DFT results

Q: What does LDA give for Nb5Mo [Cmmm]?
A: The cell volume V (12 atoms) is 200.8 Å³ and the volume per atom is 16.73 Å³.

Q: What does PET-OMat-S+D3(BJ) (machine-learned potential) give for wurtzite aluminum phosphide [#186]?
A: The cell volume V is 81.06 Å³, the number of formula units Z is 2 and the volume per atom is 20.27 Å³.

Task: estimate the r2SCAN+rVV10 result for the In-Bi compound InBi2 [#12].
Answer: cell volume V (Z = 4) 378.0 Å³

Task: estimate the vdW-DF3-opt2 result for CaAgSb (calcium silver antimonide) [#187].
Answer: cell volume V 228.1 Å³, number of atoms in the cell 9 and volume per atom 25.34 Å³